Calculated properties

formula, symmetry, method, remark, result
hexagonal terbium sesquioxide, -, DFT (r2SCAN), -, volume of the unit cell (Z = 1) 69.88 Å³
chalcopyrite cadmium germanium phosphide, I-42d, DFT (r2SCAN), -, volume of the unit cell (16 atoms) 359.4 Å³
LiAgS, Cmme, DFT (r2SCAN), -, volume of the unit cell 228.5 Å³; number of atoms in the cell 12; volume per atom 19.04 Å³
IrCo₂Al, P4/mmm, PET-OMat-S (machine-learned potential), -, volume of the unit cell 48.88 Å³; number of atoms in the cell 4; volume per atom 12.22 Å³
cubic perovskite lanthanum aluminum oxide, -, optB86b-vdW, -, volume of the unit cell (5 atoms) 54.45 Å³
PuSbTe, P4/nmm, DFT (r2SCAN), -, volume of the unit cell 175.1 Å³; number of atoms in the cell 6
AuNCO, P2₁/m, r²SCAN+D3(BJ), -, volume of the unit cell (8 atoms) 120.8 Å³
Sr₂ZnBiAs, Cmc2₁, DFT-PBEsol, -, volume of the unit cell (20 atoms) 599.5 Å³
Rb₂ZrClBr₅, I4mm, DFT (LDA), -, volume of the unit cell (18 atoms) 537.8 Å³
InAl₂PSb₂, P3m1, DFT (LDA), -, volume of the unit cell (6 atoms) 163.7 Å³
Ca₂LaTaO₆, C2/m, DFT (r2SCAN), -, volume of the unit cell (Z = 2) 286.8 Å³
Li₃In₂, R-3m, PET-OMat-S (machine-learned potential), -, volume of the unit cell (hexagonal axes) 285.4 Å³; number of formula units Z 3; volume per atom 19.03 Å³
CuIrS₂, P2₁/m, hybrid DFT (HSE06), doubtful, volume of the unit cell 147.8 Å³; number of formula units Z 2
Tl₂C₂O₅, C2, DFT (r2SCAN), -, volume of the unit cell 315.0 Å³; number of atoms in the cell 18
ZrGeS₃Te, P3m1, r²SCAN+rVV10, -, volume of the unit cell (Z = 1) 139.0 Å³
LaRuIrP₂, P4/nmm, DFT (r2SCAN), -, volume of the unit cell (Z = 2) 169.8 Å³